Simulation summary

Compound & Symmetry & Method & Absorption cross section per particle volume (C$_{abs}$/V) for a small sphere immersed in water, 400 to 700 nm [μm²/μm³] & Absorption cross section per particle volume (C$_{abs}$/V) for a small sphere immersed in water, 700 to 1350 nm [μm²/μm³] \\
\hline
Cu3FeS8 & R-3 & r2SCAN & 12 & 12 \\
BaCu6Sn2 & P4/mmm & r2SCAN & 23 & 5.7 \\
AgAuCu$_2$ & P4/mmm & r2SCAN & 30 & 0.92 \\
CaYRhPd & P4mm & r2SCAN & 31 & 4.9 \\
CaPt$_4$Si$_{12}$ & Im$\bar{3}$ & r2SCAN & 18 & 4.9 \\
AgSc$_2$Sn & P4/mmm & r2SCAN & 17 & 8.2 \\
CaNi4B & P6/mmm & r2SCAN & 18 & 5.0 \\
Al$_{12}$GaZn$_6$ & R$\bar{3}$ & r2SCAN & 3.5 & 1.2 \\